First-principles data

Within HSE06, Si on Ga's site next to a vacancy of In in InGaZnO4 (P2/m) (an ordered alloy) (remark: Si_Ga–v_In can rearrange into a lower defect; shallow levels aren't counted) is found to have a lowest stable charge state q_min of -2 e.

Sn on Hf's site next to interstitial Cu in monoclinic HfO2 (P21/c) was studied in HSE06 (remark: some electrons of Sn_Hf–Cu_i(-3) may be the host's own; the host may rearrange around Sn_Hf–Cu_i(-3); shallow levels aren't counted), where its lowest stable charge state q_min equals -3 e.